DFT results

At the phonons alone in PBEsol, with the spins held in order, at 300 K level, W2MoMnB4 in Pmm2, orthorhombic shows a phonon-limited mean free path of electrons at 300 K of 6.0 nm and a phonon-limited resistivity at 300 K of 19.44 μΩ cm.